We ran r2SCAN+U shifted to the HSE06 gap on rhombohedral Mn₂Fe₃W(PO₄)₆ (#146) and found that its calculated energy difference ΔE (absorption onset minus band gap) is 0.22 eV, its absorption threshold for vertical transitions at α = 10 μm⁻¹ is 3.39 eV, its direct contribution to the absorption coefficient at 589 nm is 0.68 per μm and its theoretical maximum power conversion efficiency of a 0.5 μm thick solar cell from direct absorption is 14.4 %.
When orthorhombic YPdScSe₃ (#63) is calculated with r2SCAN shifted to the HSE06 gap, the calculated energy difference ΔE (absorption onset minus band gap) is 0.15 eV, the absorption threshold for vertical transitions at α = 10 μm⁻¹ is 2.03 eV, the direct contribution to the absorption coefficient at 589 nm is 16 per μm and the theoretical maximum power conversion efficiency of a 0.5 μm thick solar cell from direct absorption is 24.1 %.
We ran r2SCAN shifted to the HSE06 gap on tetragonal MgOs₂O₆ (#136) and found that its calculated energy difference ΔE (absorption onset minus band gap) is 0.10 eV, its absorption threshold for vertical transitions at α = 10 μm⁻¹ is 1.83 eV, its direct contribution to the absorption coefficient at 589 nm is 26 per μm and its theoretical maximum power conversion efficiency of a 0.5 μm thick solar cell from direct absorption is 27.6 %.
We ran r2SCAN shifted to the HSE06 gap+SOC on tetragonal Rb₄US₅ (#87) and found that its calculated energy difference ΔE (absorption onset minus band gap) is 0.25 eV, its absorption threshold for vertical transitions at α = 10 μm⁻¹ is 2.17 eV, its direct contribution to the absorption coefficient at 589 nm is 6.2 per μm and its theoretical maximum power conversion efficiency of a 0.5 μm thick solar cell from direct absorption is 18.9 %.
When RbAg2SbSe4 (I-42m) is calculated with r2SCAN+rVV10 shifted to the HSE06 gap, the calculated energy difference ΔE (absorption onset minus band gap) is 1.17 eV, the absorption threshold for vertical transitions at α = 10 μm⁻¹ is 2.10 eV, the direct contribution to the absorption coefficient at 589 nm is 11 per μm and the theoretical maximum power conversion efficiency of a 0.5 μm thick solar cell from direct absorption is 6.9 %.
When monoclinic Sc₂Ni₂BiSb (#6) is calculated with r2SCAN shifted to the HSE06 gap+SOC, the calculated energy difference ΔE (absorption onset minus band gap) is 0.78 eV, the absorption threshold for vertical transitions at α = 10 μm⁻¹ is 1.25 eV, the direct contribution to the absorption coefficient at 589 nm is 45 per μm and the theoretical maximum power conversion efficiency of a 0.5 μm thick solar cell from direct absorption is 2.3 %.
When monoclinic In₃UBr₂Cl₆ (#12) is calculated with r2SCAN+U shifted to the HSE06 gap, the calculated energy difference ΔE (absorption onset minus band gap) is 0.06 eV, the absorption threshold for vertical transitions at α = 10 μm⁻¹ is 2.75 eV, the direct contribution to the absorption coefficient at 589 nm is 0.15 per μm and the theoretical maximum power conversion efficiency of a 0.5 μm thick solar cell from direct absorption is 18.6 %.
When triclinic Cr₂WF₈ (#2) is calculated with r2SCAN+U shifted to the HSE06 gap, the calculated energy difference ΔE (absorption onset minus band gap) is 0.01 eV, the absorption threshold for vertical transitions at α = 10 μm⁻¹ is 3.05 eV, the direct contribution to the absorption coefficient at 589 nm is 0.00 per μm and the theoretical maximum power conversion efficiency of a 0.5 μm thick solar cell from direct absorption is 7.6 %.
When orthorhombic K₂PdI₂Br₂ (#25) is calculated with r2SCAN+rVV10 shifted to the HSE06 gap, the calculated energy difference ΔE (absorption onset minus band gap) is 0.99 eV, the absorption threshold for vertical transitions at α = 10 μm⁻¹ is 3.01 eV, the direct contribution to the absorption coefficient at 589 nm is 0.0055 per μm and the theoretical maximum power conversion efficiency of a 0.5 μm thick solar cell from direct absorption is 5.9 %.
We ran r2SCAN shifted to the HSE06 gap+SOC on tetragonal Sr₈AuBi₅ (#82) and found that its calculated energy difference ΔE (absorption onset minus band gap) is 0.15 eV, its absorption threshold for vertical transitions at α = 10 μm⁻¹ is 1.07 eV, its direct contribution to the absorption coefficient at 589 nm is 29 per μm and its theoretical maximum power conversion efficiency of a 0.5 μm thick solar cell from direct absorption is 16.8 %.
When monoclinic MgPuBr₄ (#10) is calculated with r2SCAN+rVV10 shifted to the HSE06 gap, the calculated energy difference ΔE (absorption onset minus band gap) is 0.17 eV, the absorption threshold for vertical transitions at α = 10 μm⁻¹ is 1.46 eV and the theoretical maximum power conversion efficiency of a 0.5 μm thick solar cell from direct absorption is 21.8 %.
When monoclinic PbIn₂ThTe₄ (#10) is calculated with r2SCAN+rVV10 shifted to the HSE06 gap, the calculated energy difference ΔE (absorption onset minus band gap) is 0.76 eV, the absorption threshold for vertical transitions at α = 10 μm⁻¹ is 1.73 eV, the direct contribution to the absorption coefficient at 589 nm is 33 per μm and the theoretical maximum power conversion efficiency of a 0.5 μm thick solar cell from direct absorption is 11.6 %.
We ran r2SCAN shifted to the HSE06 gap on monoclinic MgNb₂Co₃Sb₃ (#9) and found that its calculated energy difference ΔE (absorption onset minus band gap) is 0.23 eV, its absorption threshold for vertical transitions at α = 10 μm⁻¹ is 2.01 eV, its direct contribution to the absorption coefficient at 589 nm is 21 per μm and its theoretical maximum power conversion efficiency of a 0.5 μm thick solar cell from direct absorption is 24.4 %.
We ran r2SCAN shifted to the HSE06 gap on UCm6O12 (R-3) and found that its calculated energy difference ΔE (absorption onset minus band gap) is 0.05 eV, its absorption threshold for vertical transitions at α = 10 μm⁻¹ is 4.02 eV, its direct contribution to the absorption coefficient at 589 nm is 0.00 per μm and its theoretical maximum power conversion efficiency of a 0.5 μm thick solar cell from direct absorption is 4.8 %.
We ran r2SCAN shifted to the HSE06 gap on orthorhombic AgBiOF₂ (#63) and found that its calculated energy difference ΔE (absorption onset minus band gap) is 0.70 eV, its absorption threshold for vertical transitions at α = 10 μm⁻¹ is 4.27 eV, its direct contribution to the absorption coefficient at 589 nm is 0.00 per μm and its theoretical maximum power conversion efficiency of a 0.5 μm thick solar cell from direct absorption is 3.0 %.
We ran r2SCAN+rVV10 shifted to the HSE06 gap on K7O2I3 (Cmmm) and found that its calculated energy difference ΔE (absorption onset minus band gap) is 0.27 eV, its absorption threshold for vertical transitions at α = 10 μm⁻¹ is 5.16 eV, its direct contribution to the absorption coefficient at 589 nm is 0.00 per μm and its theoretical maximum power conversion efficiency of a 0.5 μm thick solar cell from direct absorption is 9.8 %.